Task: estimate the hybrid DFT (HSE06) result for Fe4CoIr7 (Cmmm) (remark: not the ground state; doubtful: it includes the strain energy of another functional's geometry).
Answer: heat of formation -0.02 eV atom⁻¹

Task: estimate the the study of doping limits (r2SCAN, against HSE06's band edges) result for MgHg3S4 (I-42m).
Answer: p-type doping limit above the VBM 0.41 eV and n-type doping limit (E_CBM − E_F) -0.52 eV

Task: estimate the r2SCAN+rVV10 result for Sn4SbTe3 (I4/mmm).
Answer: total DOS at the Fermi energy calculated with SOC 0.41 per eV per atom

Task: estimate the r2SCAN+U result for LiCuMgCrO4 (P2/m).
Answer: energy lowering from the most stable collinear to a spiral spin structure 1.1 meV per magnetic atom, spin-spiral rotation angle per unit length 246 ° per nm, modulation period of the spiral spin structure 15 Å and angle away from parallel or antiparallel alignment for the spiral's nearest rotating spins 71 °